Calculated properties

4H-SiC [P63mc], interstitial C next to interstitial F / HSE06 hybrid DFT (remark: the host may rearrange around C_i–F_i(+1)) / binding energy E_b (energy cost of separating the pair) for E_F = E_v + E_g/2 1.72 eV
PuCo2Si2 [Fmmm, #69] / r2SCAN meta-GGA / net magnetic moment μ 0.02 μB/atom
SrAg2TeSe [P3m1, #156] / r2SCAN+rVV10 and r2SCAN / ⟨ħω_LO⟩ 19 meV
BaSrMnZn2As2O2 [I4mm, #107], +1% biaxial strain in the (001) plane / r2SCAN meta-GGA / volume per atom 18.8 Å³ per atom
Zn3Ta2O8 [C2/c, #15] / r2SCAN meta-GGA / one-dimensional rms displacement of Zn atoms at 0 K 0.043 Å / one-dimensional rms displacement of Ta atoms at 0 K 0.029 Å / one-dimensional rms displacement of O atoms at 0 K 0.055 Å
Pd2PtSn [P4/mmm, #123] / r2SCAN meta-GGA / min. optical phonon freq. at Γ (imag. as negative) 94.34 cm^-1
amorphous hafnium aluminum oxide (Al/(Hf+Al) = 0.45) / r2SCAN+rVV10 (remark: a learned potential made the glass) / material density 7.236 g/cc / modulus of elasticity 162.660 GPa / cation coordination number (mean) 5.650 / average bond length 1.997 Å / ΔE_form -3.515 eV per atom
TiF3 (titanous fluoride) [Cmmm, #65] / r2SCAN+U / T_N 33 K / mean-field transition temperature T_MF 67 K / Curie-Weiss temperature θ_CW -69 K / width of the magnon spectrum 35 meV / spin-wave velocity v_sw (maximum) 19 km/s / minimum spin-wave velocity 5.4 km/s [experiment: TiF3 (R-3c): Curie-Weiss temperature -75 K (fit over 150-295 K)]